DFT results

We ran DFT-r2SCAN on a (110) slab of Mo5Ge3 (molybdenum germanide) in I4/mcm and found that its work function is 4.74 eV.